Within r2SCAN meta-GGA, PdCu14As in Amm2, orthorhombic is found to have a Pd-4d N(EF) per eV per Pd atom of 0.28, a Cu-3d N(EF) per eV per Cu atom of 0.12, an As-4s N(EF) per eV per As atom of 0.083 and an As-4p N(EF) per eV per As atom of 0.53. Within r²SCAN+rVV10 with HSE06 band edges, I4/mmm NbGa3(001) on F-43m AlAs(100) (remark: this method failed a lab check: a barrier's change between two metals on one substrate) is found to have a Schottky barrier Φn of 1.19 eV and a Schottky barrier Φp of 0.79 eV. SnTe2 in P21/m was studied in r²SCAN+rVV10 (remark: metallic, and in good metals electrons carry most of the heat), where its bulk/shear modulus ratio equals 1.62, its longitudinal wave speed cL equals 2.65 km/s, its S-wave velocity VS equals 1.54 km/s, its average speed of sound equals 1.71 km/s, its Debye temperature equals 160 K and its glass limit of κ_lat equals 0.32 W m-1 K-1. SrCuCoF6 in C2, monoclinic was studied in HSE06 hybrid DFT, where its calculated direct gap Eg^dir equals 3.54 eV. Within r²SCAN+rVV10, Ba3Ge2As4 in C2/c, monoclinic is found to have an electron mass parallel to the b-axis of 0.30 m0, a conduction-band effective mass at 11° from the a axis of 0.37 m0 and an electron effective mass at 11° from the normal to the ab plane of 3.4 m0. amorphous B0.37Al0.36Si0.27O0.96N0.45 was studied in r²SCAN with HSE06's shift (remark: a learned potential made the glass), where its calculated Tauc gap equals 5.617 eV and its RI at 633 nm equals 1.699. LiPb2US5 in Cmc21, orthorhombic was studied in r²SCAN+rVV10, where its Li–S nearest-neighbor distance equals 2.37 Å, its U–S nearest-neighbor distance equals 2.57 Å and its Pb–S nearest-neighbor distance equals 2.77 Å. Within r²SCAN+rVV10, SrPd in Pm-3m, cubic is found to have an average volume per atom of 25 Å³/atom.